rhombohedral ScAgSSe in R3m, No. 160 by vdW-DF-cx -> hole mass (harmonic mean over directions) 0.385 m_e
rhombohedral MgSc2GeO6 in R3, No. 146 by DFT-PBEsol (remark: doubtful) -> hole mass (harmonic mean over directions) 2.397 m_e
B4CO4 in I-4 by DFT-r2SCAN -> hole mass (harmonic mean over directions) 1.694 m_e
tetragonal Ag2ZnGeTe4 in I-4, No. 82 by DFT-r2SCAN -> hole mass (harmonic mean over directions) 0.129 m_e